Task: estimate the r²SCAN result for La2RhPd3As4 [P-4m2, #115].
Answer: mean imaginary part of the interband dielectric function from 800 to 2500 nm 35

Task: estimate the r²SCAN result for NbRh4Ga3 [Pmma, #51].
Answer: mean imaginary part of the interband dielectric function from 800 to 2500 nm 36

Task: estimate the r²SCAN result for CoNi5 [P-6m2].
Answer: mean imaginary part of the interband dielectric function from 800 to 2500 nm 37

Q: What does r²SCAN give for Y3Zr2Zn3 [Immm, #71]?
A: The mean imaginary part of the interband dielectric function from 800 to 2500 nm is 32.

Task: estimate the r²SCAN result for Nb5B6 [Cmmm].
Answer: mean imaginary part of the interband dielectric function from 800 to 2500 nm 38

Task: estimate the r²SCAN result for NiCu5Au6 [Immm, #71].
Answer: mean imaginary part of the interband dielectric function from 800 to 2500 nm 24

Task: estimate the r²SCAN result for VPdGa2 [P4/mmm, #123].
Answer: mean imaginary part of the interband dielectric function from 800 to 2500 nm 31

Q: What does r²SCAN give for CaCuN [P4/mmm]?
A: The mean imaginary part of the interband dielectric function from 800 to 2500 nm is 6.4.